Simulation summary

r2SCAN gives BaCaCuGa (R3m, rhombohedral) an intrinsic resistivity at 300 K of 61.6 μΩ cm.
PBEsol gives CaCu5-type YCu5 (P6/mmm) an intrinsic resistivity at 300 K of 9.5 μΩ cm.
PBEsol predicts that Ti2ZnAl3 (P63/mmc) (on the lattice of Sc2ZnAl3) has an intrinsic resistivity at 300 K of 61.8 μΩ cm.
PBEsol predicts that LaYS2 (P4/mmm) has an intrinsic resistivity at 300 K of 19.9 μΩ cm.
PBEsol + spin-orbit coupling predicts that η-AuSn4 (Ccce) has an intrinsic resistivity at 300 K of 31.0 μΩ cm.
r2SCAN predicts that TiRhCu4 (F-43m) has an intrinsic resistivity at 300 K of 31.4 μΩ cm.
PBEsol gives ScRhAgAu (Pmmm, orthorhombic) an intrinsic resistivity at 300 K of 9.0 μΩ cm.
r2SCAN gives L21 Ni2ZrSn an intrinsic resistivity at 300 K of 56.0 μΩ cm.